DFT results

Ba3B2Hf3O12 (P-62m); PBEsol; cell volume V (Z = 1): 281.4 Å³
Lu2RuO6 (I4/mmm); r2SCAN; cell volume V (Z = 2): 223.6 Å³
tetragonal NbRu; r2SCAN; cell volume V: 31.62 Å³; number of formula units Z: 1
W5B4C3 (P-6m2); r2SCAN; cell volume V: 119.6 Å³; number of formula units Z: 1; volume per atom: 9.970 Å³
Tl2HgO2 (Pbam); rev-vdW-DF2; cell volume V: 271.4 Å³; number of atoms in the cell: 10
Sc5HfIn6 (Immm); r2SCAN; cell volume V (Z = 2): 530.4 Å³
Cd2SeTe (Pmmn); SevenNet-l3i5 (machine-learned potential); cell volume V: 209.6 Å³; number of formula units Z: 2; volume per atom: 26.20 Å³
Rb4Co3FeO8 (P4mm); r²SCAN+U; cell volume V (16 atoms): 249.0 Å³
CuIn2 (Fm-3m); AM05; cell volume V (12 atoms): 247.7 Å³; volume per atom: 20.64 Å³
TiNb2B6 (R-3m); HSE06; cell volume V (hexagonal axes, Z = 3): 239.8 Å³; volume per atom: 8.881 Å³
InGaSSe (Cm); PET-OMat-S+D3(BJ) (machine-learned potential); cell volume V: 190.7 Å³; number of formula units Z: 2
ZnHf2O5 (Cmcm); r2SCAN; cell volume V (32 atoms): 427.5 Å³; volume per atom: 13.36 Å³
CeThO4 (I41/amd); r²SCAN+rVV10; cell volume V (24 atoms): 334.1 Å³
LaAl2C2 (P-3m1); r2SCAN; cell volume V (5 atoms): 70.03 Å³; volume per atom: 14.01 Å³
Pt2Pd2GeSi3 (Pm); PBEsol; cell volume V: 120.4 Å³; number of atoms in the cell: 8; volume per atom: 15.05 Å³
Sr2MnO4 (I4/mmm); PBE (remark: not the ground state); cell volume V (14 atoms): 184.7 Å³